Sn$_4$Mn$_4$Ca$_3$Na [P4mm], double counting: fixed, bands: r2scan, kelvin: 600 | r²SCAN+DMFT at 600 K with a fixed double counting | resistivity's change with a tenth of the assumed scattering rate 6 % | paramagnet's power factor at 600 K by DMFT 1.5 μW/(cm K²) | paramagnet's electronic thermal conductivity at 600 K by DMFT 2.7 W/(m K)